{"compound": "BaPbHgO2I2", "space_group": "Cm", "method": "HSE06", "volume of the conventional unit cell [Å³]": 397.2, "number of formula units Z": 2}
{"compound": "MgCdB2C2", "space_group": "Pmm2", "method": "revTPSS", "conventional cell volume [Å³]": 67.88, "number of formula units Z": 1, "volume per atom [Å³]": 11.31}
{"compound": "Ag6AsPO8", "space_group": "R3", "method": "PBEsol", "cell volume V (hexagonal axes, Z = 3) [Å³]": 663.4}
{"compound": "rock-salt ScN", "space_group": "Fm-3m", "method": "PBEsol", "unit cell volume (8 atoms) [Å³]": 89.08, "volume per atom [Å³]": 11.13}
{"compound": "HfWRu", "space_group": "F-43m", "method": "r2SCAN", "unit cell volume (Z = 4) [Å³]": 232.7}
{"compound": "Ti5Co2", "space_group": "C2/c", "method": "r²SCAN+rVV10", "cell volume V (28 atoms) [Å³]": 423.1}
{"compound": "ordered Mg0.5Zn0.5Rh3", "space_group": "C2/m", "method": "r2SCAN", "cell volume V [Å³]": 221.8, "number of atoms in the cell": 16, "volume per atom [Å³]": 13.86}
{"compound": "TbCoH4", "space_group": "Cmcm", "method": "r2SCAN", "unit cell volume [Å³]": 198.0, "number of formula units Z": 4}